Calculated properties

r²SCAN gives TaON (C2/m) a S_vib(50 K) of 4.2 J/(mol K), a S_vib(100 K) of 15.3 J/(mol K), a S_vib(200 K) of 39.0 J/(mol K), a S_vib(298 K) of 59.1 J/(mol K), a S_vib(600 K) of 102.9 J/(mol K) and a S_vib(1000 K) of 138.9 J/(mol K).